{"compound": "GaF3", "space_group": "#167", "method": "PET-OMAD-S (machine-learned potential)", "cell volume V (hexagonal axes) [Å³]": 284.2, "number of atoms in the cell": 24, "volume per atom [Å³]": 11.84}
{"compound": "Rh4GaGeAs2", "space_group": "Pm", "method": "r²SCAN+rVV10", "volume of the conventional unit cell [Å³]": 121.0, "number of atoms in the cell": 8, "volume per atom [Å³]": 15.13}
{"compound": "BAlN2", "space_group": "#160", "method": "DFT-PBEsol", "unit cell volume (hexagonal axes) [Å³]": 98.36, "number of atoms in the cell": 12}
{"compound": "NbNiCuAl", "space_group": "#187", "method": "DFT-r2SCAN", "conventional cell volume (Z = 2) [Å³]": 110.2}
{"compound": "Mg2Zr2Hg", "space_group": "#139", "method": "PET-OMat-S (machine-learned potential)", "volume of the unit cell (10 atoms) [Å³]": 221.2}
{"compound": "CdP2O6", "space_group": "#15", "method": "DFT-PBEsol", "unit cell volume (Z = 4) [Å³]": 467.3}
{"compound": "Co6C9Te8", "space_group": "P-3m1", "method": "DFT-r2SCAN", "unit cell volume [Å³]": 780.2, "number of atoms in the cell": 46}
{"compound": "NbMoC2", "space_group": "#166", "method": "DFT-r2SCAN", "volume of the unit cell (hexagonal axes) [Å³]": 129.5, "number of formula units Z": 3}
{"compound": "Ti4AlO2", "space_group": "P63/mmc", "method": "DFT-r2SCAN", "unit cell volume [Å³]": 175.1, "number of atoms in the cell": 14}
{"compound": "RbOCN", "space_group": "#36", "method": "DFT-r2SCAN", "unit-cell volume [Å³]": 304.2, "number of formula units Z": 4}
{"compound": "ZnTiIr2", "space_group": "Fm-3m", "method": "DFT-PBE", "unit cell volume [Å³]": 230.0, "number of atoms in the cell": 16}
{"compound": "NaGa4", "space_group": "#139", "method": "DFT-r2SCAN", "volume of the unit cell (10 atoms) [Å³]": 195.4}
{"compound": "BaPdO3", "space_group": "#186", "method": "SevenNet-l3i5 (machine-learned potential)", "unit cell volume (Z = 2) [Å³]": 156.9, "volume per atom [Å³]": 15.69}
{"compound": "Ti2SeTe3", "space_group": "#156", "method": "rev-vdW-DF2", "volume of the unit cell [Å³]": 156.2, "number of formula units Z": 1}
{"compound": "In3Al4P2As5", "space_group": "Cm", "method": "r²SCAN+D3(BJ)-ATM", "cell volume V [Å³]": 674.6, "number of atoms in the cell": 28}
{"compound": "BaZrAl8", "space_group": "C2/m", "method": "MACE-MPA-0 (machine-learned potential)", "unit-cell volume (Z = 2) [Å³]": 415.2, "volume per atom [Å³]": 20.76}
{"compound": "MgCd2Zn2S5", "space_group": "#160", "method": "DFT-PBEsol", "volume of the unit cell (hexagonal axes) [Å³]": 659.7, "number of formula units Z": 3}
{"compound": "Mo8O23", "space_group": "#13", "method": "r²SCAN+U", "cell volume (62 atoms) [Å³]": 890.3, "volume per atom [Å³]": 14.36}
{"compound": "NiAgCu12Ge2", "space_group": "#44", "method": "PET-OMat-S (machine-learned potential)", "unit cell volume [Å³]": 403.2, "number of atoms in the cell": 32}
{"compound": "ZrTaC2", "space_group": "#123", "method": "DFT-r2SCAN", "unit cell volume (Z = 1) [Å³]": 48.00, "volume per atom [Å³]": 12.00}
{"compound": "Fe2CoSn3", "space_group": "#65", "method": "DFT-PBEsol", "cell volume V (12 atoms) [Å³]": 201.4}
{"compound": "Si", "space_group": "#139", "method": "rSCAN", "unit cell volume [Å³]": 28.40, "number of atoms in the cell": 2}
{"compound": "Cu10Zn8InSn", "space_group": "I4/mmm", "method": "r²SCAN+D3(BJ)", "unit cell volume [Å³]": 522.9, "number of formula units Z": 2}
{"compound": "RaZrO3", "space_group": "#221", "method": "DFT-HSE06", "unit-cell volume (Z = 1) [Å³]": 75.70}
{"compound": "CrPt2Ni", "space_group": "#119", "method": "DFT-PBEsol", "unit-cell volume [Å³]": 105.6, "number of formula units Z": 2}
{"compound": "Cu3Au-type TiPt3", "method": "PET-OMat-S (machine-learned potential)", "volume of the unit cell [Å³]": 61.39, "number of formula units Z": 1}
{"compound": "YGa", "space_group": "#221", "method": "DFT-r2SCAN", "cell volume V (Z = 1) [Å³]": 45.34}
{"compound": "Zr3CuBe5", "space_group": "#189", "method": "MS2", "conventional cell volume [Å³]": 124.1, "number of formula units Z": 1}
{"compound": "SbGa3N4", "space_group": "#8", "method": "DFT-r2SCAN", "cell volume [Å³]": 249.2, "number of formula units Z": 2}
{"compound": "alpha-GeTe", "method": "CHGNet 0.3.0 (machine-learned potential)", "volume of the unit cell (hexagonal axes) [Å³]": 162.9, "number of atoms in the cell": 6}
{"compound": "TiSn3S6Se2", "space_group": "#5", "method": "SevenNet-l3i5 (machine-learned potential)", "unit-cell volume (Z = 2) [Å³]": 587.0, "volume per atom [Å³]": 24.46}
{"compound": "OsNi6Cu", "space_group": "#123", "method": "HSE12", "conventional cell volume (8 atoms) [Å³]": 87.66, "volume per atom [Å³]": 10.96}